First-principles data

[r²SCAN+rVV10] 1L GaSe/TiS2 interface: work of adhesion W_adh for rigid separation = 0.239 J/m2, interfacial spacing = 3.403 Å, work function Φ of the contact = 5.983 eV, change in vacuum level upon adsorption of the 2D material = -0.272 eV